With PBEsol, we obtain for zinc-blende BP in F-43m a unit-cell volume (8 atoms) of 92.38 Å³.

With r²SCAN+rVV10, we obtain for Rb₂MgSiTe₂Se₂ in P4̄2₁m, #113 a volume of the conventional unit cell of 500.2 Å³ and a number of formula units Z of 2.